MgIn3Ga2 (C2/m); r2SCAN; field gradient Vzz (Mg): -0.54 ×10²¹ V/m²; field gradient's asymmetry (Mg): 0.96; quadrupole coupling size (Mg): 2.62 MHz; highest NQR line (Mg): 0.697 MHz
SrIn₂Se₂S₂ (No. 66), T = 300 K; r2SCAN+rVV10; lattice thermal conductivity within one 100 nm grain (a): 2.3 W/(m K); lattice thermal conductivity within one 100 nm grain (b): 1.2 W/(m K); lattice thermal conductivity within one 100 nm grain (c): 1.1 W/(m K)
HgBeTe₂ (No. 33); r2SCAN+rVV10 shifted to the HSE06 gap; refractive index at 589 nm (along a): 3.35; refractive index at 589 nm (along b): 3.58; refractive index at 589 nm (along c): 3.55
monoclinic lanthanum oxyorthosilicate; r2SCAN; electron density of states mass: 14 m_e; effective density of conduction states at 300 K: 1.3e+21 per cm³; distance to the next conduction band: 0.00 eV; hole mass: 2.7 m_e; hole density of states mass: 2.5 m_e; effective density of valence states at 300 K: 1e+20 per cm³